hexagonal LaCu2 (0001)/chalcopyrite AgAlTe2 (101) junction by r²SCAN+rVV10 → smallest cross-interface atomic separation 3.13 Å, interfacial dipole energy -1.45 eV
palladium sulfide Pd4S (P-42_1c, tetragonal) by r2SCAN → cell parameter a 5.150 Å, length of lattice vector c 5.616 Å, ρ 10.21 g/cm3, mean nearest-neighbour (NN) spacing 2.345 Å, shortest S nearest-neighbour distance 2.345 Å, longest center-to-vertex distance in the S coordination polyhedron 2.486 Å; vs measured: a = 5.115, c = 5.59 Å (tetragonal, Pd4Se type), density 10.27 g/cm³ (single crystal, 298 K)
calcium magnesium manganese fluoride CaMgMnF6 (P-31c, trigonal) by r²SCAN+U → electron occupation of the 3d subshell per manganese atom 5.1, DOS-weighted average of E − E_VBM over occupied Mn 3d states -1.36 eV, electron occupation of the 2p subshell per fluorine atom 5.8, DOS-weighted average of E − E_VBM over occupied F 2p states -3.71 eV
In4S2TeSe3 (P1) by r2SCAN → low-frequency dielectric constant 11.5
Tl2PtNp3O12 (R-3m) by r2SCAN → volume per atom 17.4 Å³ per atom
intermetallic NbCu7 (Fm-3m, cubic) by MACE-MPA-0 (machine-learned potential) → incompressibility 136 GPa
RhAsP (P21/c) by r2SCAN → Fröhlich coupling constant α for holes 0.118, E_bind of the hole polaron 4.5 meV, m_pol (holes) 0.32 m0, average energy of the polar longitudinal-optic modes 38 meV
intermetallic Ti5Sn3 (P6_3/mcm, hexagonal) by r2SCAN → incompressibility 114 GPa
ThGa (Pnma) by r2SCAN → Js 0.077 T, spin polarisation P(EF) -9 %
InCrTeO6 (P-31c, trigonal) by r²SCAN+U → theoretical Eg 1.77 eV
Cd2Si2SbP3 (C2, monoclinic) by r2SCAN → shear modulus of elasticity 36 GPa, modulus of elasticity in tension 93.6 GPa
potassium thallium osmium oxide KTlOs2O8 (C2/m, monoclinic) by r2SCAN → Os spin moment magnitude (with SOC) 0.29 μB
intermetallic Pd5InAl4 (P4/mmm, tetragonal) by r2SCAN → mean Bader charge on palladium atoms -1.57 e, mean Bader charge on indium atoms 0.51 e, mean Bader charge on aluminum atoms 1.84 e
Ag2ScF6 (Pnnm) by r2SCAN → incompressibility 33 GPa
rubidium sodium ruthenium fluoride Rb2NaRuF6 (Fm-3m, cubic) by r2SCAN → electron occupation of the 4p subshell per rubidium atom 6.0, DOS-weighted average of E − E_VBM over occupied Rb 4p states -10.50 eV, electron occupation of the 4d subshell per ruthenium atom 6.1, DOS-weighted average of E − E_VBM over occupied Ru 4d states -2.37 eV, electron occupation of the 2p subshell per fluorine atom 5.7, DOS-weighted average of E − E_VBM over occupied F 2p states -5.15 eV
Zr1.875Rh1.125N4 (Pnma, orthorhombic), random-alloy phase by r2SCAN → heat of formation -0.78 eV/atom
ThCr2Si2-type LaIr2Si2 by r2SCAN → Fermi-level density of states g(EF) in the presence of SOC 0.31 per eV per atom, cohesive energy with SOC 6.30 eV/atom
Pmn21 Cu3AsS4(110) on P63mc AlN(10-10) by r²SCAN+rVV10 with HSE06 band edges → hole barrier from the film into the substrate 1.72 eV, electron barrier from the substrate into the film -2.95 eV
LaMg2 (P63/mmc), (0001) surface, ending in half a plane of Mg over La by r2SCAN → isotropic part of the surface stress tensor (positive for tension) 0.3 N/m
BaSrSeS (R3m, rhombohedral) by r²SCAN+rVV10 and r²SCAN → maximum TSM electromechanical coupling k² 0.0 %, maximum e31,f 0.04 C/m², highest piezoelectric harvester figure of merit 0.01 GPa
intermetallic Ca2Co3Cu (R-3m, rhombohedral), lattice parameters set to Ca2Co3Au values by PBEsol → softest optical mode frequency at q = 0 (negative if unstable) 109.1 cm-1
YCr4Al8 (I4/mmm) by r2SCAN → magnetic ordering temperature in the mean-field approximation 2820 K, Weiss temperature θW -1570 K, magnon bandwidth 603 meV
Hf2Ti5In5 (C2/m) by r2SCAN → Fermi-level density of states g(EF) in the presence of SOC 0.50 per eV per atom
AgAlGeTe4 (I-4), holes by HSE06 + spin-orbit coupling → (PF/τ)_max (300 K, abs(S) ≥ 100 μV/K) 3.0 ×10¹⁰ W/(m K² s), (PF/τ)_max (600 K, abs(S) ≥ 100 μV/K) 22 ×10¹⁰ W/(m K² s)
potassium plutonium chloride K2PuCl6 (P-1, triclinic) by r²SCAN+rVV10 → Pu–Cl nearest-neighbor distance 2.59 Å, K–Cl nearest-neighbor distance 3.14 Å
Al2PSb (P3m1, trigonal), +3% biaxial strain parallel to (0001), zero out-of-plane strain by r2SCAN → softest optical mode frequency at q = 0 (negative if unstable) 79.73 cm-1
monoclinic Li3BN2, C_N, 4e site (0.07, 0.56, 0.78) by r²SCAN with HSE06 band edges → free-to-bound emission linewidth at 300 K (electron capture in charge state 0) 0.63 eV
ε-Ag3Sn (Pmmn, orthorhombic) by r2SCAN (remark: without LO-TO splitting) → highest-frequency Γ mode without LO–TO splitting 151 cm-1
intermetallic LaPd10Pt2 (Fmmm, orthorhombic) by r2SCAN → g(EF) 1.13 per eV per atom
intermetallic Sc5GaSn3 (P6_3/mcm, hexagonal) by r2SCAN → d ln M/d ln V 3.10, K 76.9 GPa
intermetallic Sr3Pd2Sn4 (C2/m, monoclinic) by r2SCAN → unscreened plasma frequency 2.33 eV, root mean square (RMS) electron velocity on the Fermi surface 4.68 ×10⁵ m/s, product of electrical resistivity ρ and carrier mean free path λ 45.3 ×10⁻¹⁶ Ω m², minimum plasma energy ħω_p 1.99 eV, maximum plasma frequency 2.60 eV, resistivity–mean free path product along the best axis 37.6 ×10⁻¹⁶ Ω m²
Sr3SiO (Pnma, orthorhombic), at a temperature of 300 K by r²SCAN+rVV10 → phonon thermal conductivity 2.8 W/m-K, lattice contribution to thermal conductivity in the isotopically pure limit 2.8 W/m-K, phonon thermal conductivity κph in grains of size 100 nm 2.2 W/m-K, phononic thermal diffusivity 1.8 mm²/s, volumetric heat capacity at constant volume 1.53 MJ/(m³ K), anharmonic phonon line width in % of frequency (heat-capacity-weighted average) 2.7